Calculations on promethium gadolinium nitride (PmGd₂N₃) (P3̄m1, trigonal) with r2SCAN yield a formation energy per atom of -1.74 eV atom⁻¹.
With r2SCAN, we obtain for intermetallic Ca₃Pd₃Zn (Cmcm, orthorhombic) a plasma frequency of 3.73 eV, a Fermi-surface rms average of vF of 5.78 ×10⁵ m/s, a bulk resistivity × electron mean free path of 21.4 ×10⁻¹⁶ Ω m², a plasma frequency along the direction where it is lowest of 3.37 eV, a largest intraband plasma frequency of 4.22 eV and an electrical resistivity times electron mean free path (ρ·λ) for transport along the best axis of 17.8 ×10⁻¹⁶ Ω m².
Calculations on intermetallic TaPtCu (P6̄m2, hexagonal) with EAM (force field) yield a bulk elastic modulus of 158 GPa.
Calculations on nickel germanide (Ni₃Ge₂) (Pnma, orthorhombic) with r2SCAN yield a formation energy per atom of -0.27 eV atom⁻¹.
With WC, we obtain for potassium gold chloride (K₅AuCl₄) (C2/m, monoclinic) a calculated energy gap of 3.40 eV.
With r2SCAN, we obtain for intermetallic ZrMn₂Ga₅ (I4/mmm, tetragonal) an interband ε2 at 3 eV of 19 and an interband ε2 at 5 eV of 12.
With PBEsol+DMFT, we obtain for C38-type MnAlGe (-1.5% biaxial strain in the (001) plane) a largest long-lived d-shell local moment in the paramagnetic state of 1.809 μB and a maximum instantaneous local moment of a d shell of 2.485 μB.
Calculations on LaCu₂Sb₂O₄Te₂ (I4/mmm, tetragonal) with r2SCAN+rVV10 yield a product of resistivity and electron mean free path along the least favourable axis of 344 ×10⁻¹⁶ Ω m².
With r2SCAN + spin-orbit coupling, we obtain for GeAs₄Se₇ (P3̄m1, trigonal) (remark: The undoped crystal's own electrons and holes change the coefficient by 10 μV/K or more up to 10¹⁹ per cm³ at 600 K and up to 10²⁰ at 900 K, and the second set's often at heavier doping and lower temperature too. Those values, of which some even have their sign reversed, hang on the gap, and on giving electrons and holes the same relaxation time. r2SCAN usually makes a gap too narrow. HSE06 gives these bands a gap of 0.66 eV) an intrinsic electrical conductivity divided by the relaxation time at 300 K of 0.00040 ×10¹⁸ per Ω m s, an intrinsic electrical conductivity divided by the relaxation time at 600 K of 0.087 ×10¹⁸ per Ω m s and an intrinsic electrical conductivity divided by the relaxation time at 900 K of 0.61 ×10¹⁸ per Ω m s.
Calculations on BaZn(CO₃)F₂ (P6₃/m, hexagonal) with r2SCAN yield a vib. free energy (50 K) of 78 meV per atom, a vib. free energy (100 K) of 75 meV per atom, a vib. free energy (200 K) of 63 meV per atom, a vib. free energy (298 K) of 43 meV per atom, a vib. free energy (600 K) of -53 meV per atom and a vib. free energy (1000 K) of -232 meV per atom.
Calculations on AgMn2GeTe4 (I-42m) with r2SCAN+rVV10 yield a √⟨u_c²⟩ of Te at 298 K of 0.155 Å and a root mean square atomic displacement (Te, ⊥ c, 298 K) of 0.144 Å.
Calculations on cubic In₂O₃(100) on orthorhombic Y₃TaO₇(010) with r2SCAN+rVV10 yield a minimum atom–atom distance between film and substrate of 2.09 Å.
Calculations on rubidium lanthanum neptunium oxide (Rb₂LaNpO₆) (Fm3̄m, cubic) with r2SCAN yield a highest pure quadrupole resonance frequency of oxygen of 0.576 MHz.
Calculations on ZnHgBa4Cu2O8 (I4/mmm) with MACE-MPA-0 (machine-learned potential) yield an atomic volume of 18.5 Å³/atom.
With PBEsol, we obtain for the (010) surface of Sc₂MnFeCGe₂ (Cm, monoclinic) (5.5 Å film) a net spin moment of 0.37 μB/atom.
Calculations on Te-Si-Sb glass (17 at.% Si and 14 at.% Sb, balance Te) with HSE06 (remark: a learned potential made the glass) yield a calculated gap without tail states of 1.536 eV.